First-principles data

Mn3FeN (space group Pm-3m, #221) by r2SCAN => electric field gradient (EFG) Vzz at manganese nuclei -4.96 ×10²¹ V/m², manganese electric field gradient (EFG) asymmetry parameter 0.00, Mn quadrupolar coupling magnitude 39.6 MHz, highest pure quadrupole resonance frequency of manganese 11.9 MHz, electric field gradient (EFG) Vzz at iron nuclei 3.66 ×10²¹ V/m², iron electric field gradient (EFG) asymmetry parameter 0.00
Mg6Rh5Ga (space group Immm, #71) by r2SCAN => electric field gradient (EFG) Vzz at gallium nuclei 5.51 ×10²¹ V/m², gallium electric field gradient (EFG) asymmetry parameter 0.49, Ga quadrupolar coupling magnitude 22.8 MHz, highest pure quadrupole resonance frequency of gallium 11.8 MHz
ScRhO3 (space group Cmcm, #63) by r2SCAN => electric field gradient (EFG) Vzz at scandium nuclei -3.09 ×10²¹ V/m², scandium electric field gradient (EFG) asymmetry parameter 0.79, Sc quadrupolar coupling magnitude 16.4 MHz, highest pure quadrupole resonance frequency of scandium 3.28 MHz, electric field gradient (EFG) Vzz at rhodium nuclei -8.62 ×10²¹ V/m², rhodium electric field gradient (EFG) asymmetry parameter 0.75
CoIr3 (space group Imm2, #44) by r2SCAN => electric field gradient (EFG) Vzz at cobalt nuclei -0.93 ×10²¹ V/m², Co quadrupolar coupling magnitude 9.46 MHz, highest pure quadrupole resonance frequency of cobalt 1.97 MHz
NiRh2Ir (space group P4mm, #99) by r2SCAN => electric field gradient (EFG) Vzz at nickel nuclei 2.20 ×10²¹ V/m², nickel electric field gradient (EFG) asymmetry parameter 0.00, Ni quadrupolar coupling magnitude 8.62 MHz, highest pure quadrupole resonance frequency of nickel 4.31 MHz
Ga2AlCrS6 (space group C2/c) by r2SCAN => electric field gradient (EFG) Vzz at gallium nuclei 3.47 ×10²¹ V/m², gallium electric field gradient (EFG) asymmetry parameter 0.91, Ga quadrupolar coupling magnitude 14.3 MHz, highest pure quadrupole resonance frequency of gallium 8.09 MHz, electric field gradient (EFG) Vzz at aluminum nuclei -1.34 ×10²¹ V/m², aluminum electric field gradient (EFG) asymmetry parameter 0.03
K2CeBr4F2 (space group C2/m, #12) by r²SCAN+rVV10 => electric field gradient (EFG) Vzz at potassium nuclei -0.83 ×10²¹ V/m², potassium electric field gradient (EFG) asymmetry parameter 0.97, K quadrupolar coupling magnitude 1.21 MHz, highest pure quadrupole resonance frequency of potassium 0.695 MHz, electric field gradient (EFG) Vzz at cerium nuclei -24.1 ×10²¹ V/m², cerium electric field gradient (EFG) asymmetry parameter 0.19
MnZn2Al (space group P4/mmm, #123) by r2SCAN => electric field gradient (EFG) Vzz at manganese nuclei 0.57 ×10²¹ V/m², manganese electric field gradient (EFG) asymmetry parameter 0.00, Mn quadrupolar coupling magnitude 4.55 MHz, highest pure quadrupole resonance frequency of manganese 1.37 MHz, electric field gradient (EFG) Vzz at zinc nuclei 2.65 ×10²¹ V/m², zinc electric field gradient (EFG) asymmetry parameter 0.35
FePd2Ag (space group P4/mmm) by r2SCAN => electric field gradient (EFG) Vzz at silver nuclei -0.35 ×10²¹ V/m², silver electric field gradient (EFG) asymmetry parameter 0.00
K5Na3Cl8 (space group R-3m, #166) by r²SCAN+rVV10 => electric field gradient (EFG) Vzz at sodium nuclei 0.198 ×10²¹ V/m², sodium electric field gradient (EFG) asymmetry parameter 0.87, Na quadrupolar coupling magnitude 0.498 MHz, highest pure quadrupole resonance frequency of sodium 0.279 MHz
LiSrBiCl6 (space group P-31c, #163) by r²SCAN+rVV10 => electric field gradient (EFG) Vzz at chlorine nuclei 9.56 ×10²¹ V/m², chlorine electric field gradient (EFG) asymmetry parameter 0.65, Cl quadrupolar coupling magnitude 18.9 MHz, highest pure quadrupole resonance frequency of chlorine 10.1 MHz
MgPd5S (space group P4/mmm, #123) by r2SCAN => electric field gradient (EFG) Vzz at magnesium nuclei -0.04 ×10²¹ V/m², magnesium electric field gradient (EFG) asymmetry parameter 0.00, Mg quadrupolar coupling magnitude 0.214 MHz, highest pure quadrupole resonance frequency of magnesium 0.064 MHz, electric field gradient (EFG) Vzz at sulfur nuclei 0.64 ×10²¹ V/m², sulfur electric field gradient (EFG) asymmetry parameter 0.00
TiSbSe3 (space group Pnma, #62) by r²SCAN+rVV10 => electric field gradient (EFG) Vzz at titanium nuclei -4.39 ×10²¹ V/m², titanium electric field gradient (EFG) asymmetry parameter 0.20, Ti quadrupolar coupling magnitude 26.2 MHz, highest pure quadrupole resonance frequency of titanium 5.59 MHz, electric field gradient (EFG) Vzz at antimony nuclei -21.4 ×10²¹ V/m², antimony electric field gradient (EFG) asymmetry parameter 0.26
SrTiPt (space group P4/nmm, #129) by r2SCAN => electric field gradient (EFG) Vzz at strontium nuclei -0.73 ×10²¹ V/m², strontium electric field gradient (EFG) asymmetry parameter 0.00, Sr quadrupolar coupling magnitude 5.41 MHz, highest pure quadrupole resonance frequency of strontium 0.902 MHz, electric field gradient (EFG) Vzz at titanium nuclei 2.67 ×10²¹ V/m², titanium electric field gradient (EFG) asymmetry parameter 0.00
TiCu6Al6 (space group Immm) by r2SCAN => electric field gradient (EFG) Vzz at titanium nuclei -1.61 ×10²¹ V/m², titanium electric field gradient (EFG) asymmetry parameter 0.06, Ti quadrupolar coupling magnitude 9.59 MHz, highest pure quadrupole resonance frequency of titanium 2.06 MHz
ThAu2Al2 (space group P4/nmm, #129) by r2SCAN => electric field gradient (EFG) Vzz at thorium nuclei 14.7 ×10²¹ V/m², thorium electric field gradient (EFG) asymmetry parameter 0.00, Th quadrupolar coupling magnitude 1109 MHz, highest pure quadrupole resonance frequency of thorium 333 MHz
Tl2ZnBr3Cl (space group P2_1/m, #11) by r²SCAN+rVV10 => electric field gradient (EFG) Vzz at zinc nuclei 0.92 ×10²¹ V/m², zinc electric field gradient (EFG) asymmetry parameter 0.90, Zn quadrupolar coupling magnitude 2.72 MHz, highest pure quadrupole resonance frequency of zinc 0.731 MHz, electric field gradient (EFG) Vzz at chlorine nuclei 10.2 ×10²¹ V/m², chlorine electric field gradient (EFG) asymmetry parameter 0.21
Al2VCl8 (space group C2/c, #15) by r²SCAN+U+rVV10 => electric field gradient (EFG) Vzz at aluminum nuclei -1.74 ×10²¹ V/m², aluminum electric field gradient (EFG) asymmetry parameter 0.52, Al quadrupolar coupling magnitude 6.16 MHz, highest pure quadrupole resonance frequency of aluminum 1.76 MHz, electric field gradient (EFG) Vzz at vanadium nuclei -0.41 ×10²¹ V/m², vanadium electric field gradient (EFG) asymmetry parameter 0.07
cesium neptunate (Cs2NpO4) (space group I4/mmm, #139) by r²SCAN+U => electric field gradient (EFG) Vzz at cesium nuclei 0.52 ×10²¹ V/m², cesium electric field gradient (EFG) asymmetry parameter 0.00, Cs quadrupolar coupling magnitude 0.043 MHz, highest pure quadrupole resonance frequency of cesium 0.009 MHz
Ag2MgGeS4 (space group Pmn2_1, #31) by r2SCAN => electric field gradient (EFG) Vzz at germanium nuclei 0.99 ×10²¹ V/m², germanium electric field gradient (EFG) asymmetry parameter 0.35, Ge quadrupolar coupling magnitude 4.70 MHz, highest pure quadrupole resonance frequency of germanium 0.775 MHz
Ag3TiBr2F6 (space group C2/m) by r2SCAN => electric field gradient (EFG) Vzz at titanium nuclei 1.92 ×10²¹ V/m², titanium electric field gradient (EFG) asymmetry parameter 0.80, Ti quadrupolar coupling magnitude 11.5 MHz, highest pure quadrupole resonance frequency of titanium 2.29 MHz, electric field gradient (EFG) Vzz at bromine nuclei 23.1 ×10²¹ V/m², bromine electric field gradient (EFG) asymmetry parameter 0.22
TaCuAu2 (space group P4mm, #99) by r2SCAN => electric field gradient (EFG) Vzz at tantalum nuclei 13.1 ×10²¹ V/m², tantalum electric field gradient (EFG) asymmetry parameter 0.00, Ta quadrupolar coupling magnitude 1000 MHz, highest pure quadrupole resonance frequency of tantalum 214 MHz, electric field gradient (EFG) Vzz at copper nuclei -1.74 ×10²¹ V/m², copper electric field gradient (EFG) asymmetry parameter 0.00
FeCo2AuN (space group P4/mmm) by r2SCAN => electric field gradient (EFG) Vzz at iron nuclei -4.63 ×10²¹ V/m², iron electric field gradient (EFG) asymmetry parameter 0.00, electric field gradient (EFG) Vzz at cobalt nuclei 4.36 ×10²¹ V/m², cobalt electric field gradient (EFG) asymmetry parameter 0.93, Co quadrupolar coupling magnitude 44.3 MHz, highest pure quadrupole resonance frequency of cobalt 8.61 MHz
Sc3CF3 (space group R-3, #148) by r²SCAN+rVV10 => electric field gradient (EFG) Vzz at fluorine nuclei -1.48 ×10²¹ V/m², fluorine electric field gradient (EFG) asymmetry parameter 0.12
Rb2HfSeS2 (space group Cmcm, #63) by r²SCAN+rVV10 => electric field gradient (EFG) Vzz at rubidium nuclei 3.19 ×10²¹ V/m², rubidium electric field gradient (EFG) asymmetry parameter 0.97, Rb quadrupolar coupling magnitude 10.3 MHz, highest pure quadrupole resonance frequency of rubidium 5.91 MHz, electric field gradient (EFG) Vzz at hafnium nuclei 14.1 ×10²¹ V/m², hafnium electric field gradient (EFG) asymmetry parameter 0.43
CaNbWO6 (space group Pc, #7) by r²SCAN+U => electric field gradient (EFG) Vzz at calcium nuclei 2.75 ×10²¹ V/m², calcium electric field gradient (EFG) asymmetry parameter 0.81, Ca quadrupolar coupling magnitude 2.71 MHz, highest pure quadrupole resonance frequency of calcium 0.540 MHz, electric field gradient (EFG) Vzz at niobium nuclei -8.19 ×10²¹ V/m², niobium electric field gradient (EFG) asymmetry parameter 0.16
C13H9BrN2O2 (space group P2_1, #4) by r²SCAN+rVV10 => electric field gradient (EFG) Vzz at bromine nuclei 72.7 ×10²¹ V/m², bromine electric field gradient (EFG) asymmetry parameter 0.08, Br quadrupolar coupling magnitude 543 MHz, highest pure quadrupole resonance frequency of bromine 272 MHz
Cd2Zn2TeSe3 (space group C2, #5) by r²SCAN+rVV10 => electric field gradient (EFG) Vzz at cadmium nuclei 2.07 ×10²¹ V/m², cadmium electric field gradient (EFG) asymmetry parameter 0.25, electric field gradient (EFG) Vzz at zinc nuclei 0.70 ×10²¹ V/m², zinc electric field gradient (EFG) asymmetry parameter 0.77, Zn quadrupolar coupling magnitude 2.07 MHz, highest pure quadrupole resonance frequency of zinc 0.568 MHz
LaCeY2N4 (space group P2/m, #10) by r2SCAN => electric field gradient (EFG) Vzz at lanthanum nuclei -4.16 ×10²¹ V/m², lanthanum electric field gradient (EFG) asymmetry parameter 0.71, La quadrupolar coupling magnitude 20.7 MHz, highest pure quadrupole resonance frequency of lanthanum 4.20 MHz
KBi3O4Br2 (space group Amm2, #38) by r2SCAN => electric field gradient (EFG) Vzz at potassium nuclei 0.55 ×10²¹ V/m², potassium electric field gradient (EFG) asymmetry parameter 0.44, K quadrupolar coupling magnitude 0.807 MHz, highest pure quadrupole resonance frequency of potassium 0.416 MHz, electric field gradient (EFG) Vzz at oxygen nuclei -7.60 ×10²¹ V/m², oxygen electric field gradient (EFG) asymmetry parameter 0.23
Rb4NpPu3O12 (space group I4/mmm, #139) by r²SCAN+U => electric field gradient (EFG) Vzz at rubidium nuclei 1.01 ×10²¹ V/m², rubidium electric field gradient (EFG) asymmetry parameter 0.71, Rb quadrupolar coupling magnitude 3.25 MHz, highest pure quadrupole resonance frequency of rubidium 1.76 MHz
TiVMo2 (space group P4/mmm, #123) by r2SCAN => electric field gradient (EFG) Vzz at titanium nuclei 0.18 ×10²¹ V/m², titanium electric field gradient (EFG) asymmetry parameter 0.00, Ti quadrupolar coupling magnitude 1.08 MHz, highest pure quadrupole resonance frequency of titanium 0.231 MHz, electric field gradient (EFG) Vzz at vanadium nuclei -0.37 ×10²¹ V/m², vanadium electric field gradient (EFG) asymmetry parameter 0.00